r2SCAN+rVV10 gives a film of Fm-3m Rb2PtCl6(110) on Pmn21 Ag3PS4(100) a work of separation of 0.26 J/m², a shortest distance across of 2.65 Å and an interface dipole of -0.21 eV.

r2SCAN+rVV10 predicts that a film of P-6m2 WN(10-10) on I-4 InPS4(100) (remark: this method failed a lab check: work of separation) has a work of separation of 0.23 J/m².

r2SCAN+rVV10 predicts that a film of Fm-3m Cu(111) on P63/mmc Sr(0001) has a work of separation of 2.05 J/m², a shortest distance across of 2.77 Å and a contact potential of 2.24 eV.

r2SCAN+rVV10 predicts that a film of I4/mmm Bi2O2Te(112) on Pnma GeS(100) has a work of separation of 0.440 J/m² and a shortest distance across of 3.05 Å.

r2SCAN+rVV10 gives Im-3m Li(110) on Pnma Sr3SiO(100) (remark: this method failed a lab check: work of separation) a work of separation of 0.640 J/m².

r2SCAN+rVV10 predicts that a film of P-6m2 GaSe(0001) on Fm-3m Li2O(111) has a work of separation of 0.261 J/m², a shortest distance across of 2.82 Å and an interface dipole of 0.249 eV.

r2SCAN+rVV10 predicts that Pnma LaFeO3(100) on F-43m AlAs(110) has a work of separation of 1.89 J/m², a shortest distance across of 1.81 Å and an interface dipole of -1.84 eV.

r2SCAN+rVV10 predicts that a film of Fm-3m Ir(110) on P42/mnm SnO2(110), coincidence cell 2 (remark: this method failed a lab check: work of separation) has a work of separation of 2.00 J/m².

r2SCAN+rVV10 predicts that Fm-3m YH2(111) on Pnma GeS(100) (remark: this method failed a lab check: work of separation) has a work of separation of 0.848 J/m².

r2SCAN+rVV10 predicts that Fm-3m ThSe(100) on P4/mbm Ta3B2(110) has a work of separation of 3.09 J/m², a shortest distance across of 2.43 Å and a contact potential of -2.39 eV.

r2SCAN+rVV10 predicts that Pnnm FeAs2(010) on P21/c LaVO4(010) has a work of separation of 0.73 J/m², a shortest distance across of 2.07 Å and an interface dipole of 0.49 eV.

r2SCAN+rVV10 predicts that a film of P63/mmc BN(0001) on Fd-3m Ge(110), coincidence cell 3 has a work of separation of 0.259 J/m², a shortest distance across of 3.39 Å and an interface dipole of -0.311 eV.

r2SCAN+rVV10 predicts that a film of Pmc21 ScAlN2(110) [wurtzite (10-10)] on P4/nmm LaSF(001) has a work of separation of 0.979 J/m², a shortest distance across of 2.42 Å and an interface dipole of -1.45 eV.

r2SCAN+rVV10 predicts that Rh(111) on top of Pd-terminated PdCoO2(0001) (delafossite type) has a work of separation of 4.53 J/m², a work of adhesion (at most twice the metal's surface energy) of 4.53 J/m², a contact angle of 46 degrees and a spacing of 2.27 Å.

r2SCAN+rVV10 predicts that C2/m TaAs2(100) on P31c Si3N4(10-10) (remark: this method failed a lab check: work of separation) has a work of separation of 2.01 J/m².

r2SCAN+rVV10 predicts that a film of P42/mnm TaO2(100) on P-3m1 PtSe2(0001) has a work of separation of 0.254 J/m², a shortest distance across of 2.96 Å and a contact potential of -0.357 eV.

r2SCAN+rVV10 predicts that a film of P6/mmm TaB2(10-11) on P6322 Ni3N(10-11) has a work of separation of 4.94 J/m², a shortest distance across of 1.92 Å and a contact potential of 0.04 eV.

r2SCAN+rVV10 predicts that a film of I-42d AgInS2(110) on Pm-3m Ca3PN(110) has a work of separation of 1.20 J/m² and a shortest distance across of 2.10 Å.

r2SCAN+rVV10 predicts that a film of Fm-3m NdTe(100) on Im-3m Fe(100) has a work of separation of 1.56 J/m², a shortest distance across of 2.72 Å and a contact potential of -0.784 eV.

r2SCAN+rVV10 gives a film of I4/mmm MoSi2(001) on P-3m1 HfSe2(0001) (remark: this method failed a lab check: work of separation) a work of separation of 0.61 J/m².

r2SCAN+rVV10 predicts that Fm-3m ThGe(100) on Im-3m Fe(100) has a work of separation of 2.31 J/m², a shortest distance across of 2.40 Å and a contact potential of -0.01 eV.

r2SCAN+rVV10 gives a film of I4/mmm ZrH2(101) on Pm-3m Sr3BiN(110) (remark: this method failed a lab check: work of separation) a work of separation of 0.64 J/m².

r2SCAN+rVV10 predicts that Bi(0001) on NaF(001) (rock salt structure) (remark: this method failed a lab check: a work of adhesion's change between two substrates) has a work of separation of 0.19 J/m², a work of adhesion (at most twice the metal's surface energy) of 0.19 J/m² and a contact angle of 113 degrees.

r2SCAN+rVV10 gives a film of P63/mmc Ru(10-11) on Fddd TiGe2(010) a work of separation of 3.99 J/m², a shortest distance across of 2.42 Å and a contact potential of 0.40 eV.